Computed values

r2SCAN+U run on AgMnO2 (space group C2/m, No. 12) finished: cell volume V = 100.8 Å³, number of atoms in the cell = 8
r2SCAN+rVV10 run on Pd2HfIn (space group Fm-3m) finished: cell volume V (Z = 4) = 277.1 Å³
MACE-MPA-0 (machine-learned potential) run on ZnIn2GeO6 (space group P-6m2) finished: cell volume V (Z = 1) = 125.0 Å³
DFT-r2SCAN run on NaBa4B3N6 (space group Im-3m, No. 229) finished: cell volume V = 495.6 Å³, number of atoms in the cell = 28
DFT-r2SCAN run on Mo4CoGaSe2S6 (space group R3m, No. 160) finished: cell volume V (hexagonal axes, 42 atoms) = 758.5 Å³
PET-OMAD-S (machine-learned potential) run on ReO3-type tungstia finished: cell volume V = 55.13 Å³, number of formula units Z = 1, volume per atom = 13.78 Å³
DFT-r2SCAN run on Li2MgPt (space group F-43m) finished: cell volume V (16 atoms) = 242.7 Å³, volume per atom = 15.17 Å³
DFT-r2SCAN run on ScAuAg (space group P4/mmm, No. 123) finished: cell volume V (6 atoms) = 110.3 Å³, volume per atom = 18.38 Å³
DFT-HSE06 run on PbZn3Se2STe (space group Cm, No. 8) finished: cell volume V = 419.3 Å³, number of formula units Z = 2
DFT-r2SCAN run on Pd2TlP2 (space group I4/mmm, No. 139) finished: cell volume V (10 atoms) = 209.0 Å³
SOGGA run on Zr4Ni4LiAg (space group P4/mnc, No. 128) finished: cell volume V (Z = 2) = 320.1 Å³, volume per atom = 16.01 Å³
PET-OMAD-S (machine-learned potential) run on Pd3Cu3Au2 (space group Cmmm, No. 65) finished: cell volume V (Z = 2) = 223.9 Å³
WC run on SnPb3 (space group P3m1, No. 156) finished: cell volume V (4 atoms) = 161.0 Å³
PET-OMAD-S (machine-learned potential) run on Sb3GaPAs3 (space group Cm) finished: cell volume V (16 atoms) = 415.7 Å³
DFT-r2SCAN run on Sm3FeAlS7 (space group P63, No. 173) finished: cell volume V = 512.2 Å³, number of atoms in the cell = 24
DFT-PBEsol run on AgInS2 (silver indium disulfide) (space group Ama2, No. 40) finished: cell volume V (32 atoms) = 766.6 Å³, volume per atom = 23.96 Å³
DFT-r2SCAN run on CaCuPuS3 (space group Cmcm, No. 63) finished: cell volume V (24 atoms) = 515.3 Å³
r2SCAN+U run on LiVO3 (lithium metavanadate) (space group Pbcn, No. 60) finished: cell volume V (Z = 8) = 472.4 Å³
r2SCAN+rVV10 run on AgBiSBr2 (space group Cmcm, No. 63) finished: cell volume V (20 atoms) = 516.2 Å³
DFT-PBEsol run on FeRuO4 (space group Imm2) finished: cell volume V = 226.8 Å³, number of formula units Z = 4
PET-OMat-S (machine-learned potential) run on InAl2Ga3PAs5 (space group Cm, No. 8) finished: cell volume V = 578.9 Å³, number of atoms in the cell = 24
DFT-PBEsol run on EuNiSi3 (space group I4mm, No. 107) finished: cell volume V (Z = 2) = 158.4 Å³
DFT-HSE06 run on ordered In0.25Al0.75As0.75Sb0.25 (space group P3m1, No. 156) finished: cell volume V = 206.6 Å³, number of atoms in the cell = 8
DFT-r2SCAN run on Ba2SrTeO6 (space group R-3, No. 148) finished: cell volume V (hexagonal axes) = 477.3 Å³, number of formula units Z = 3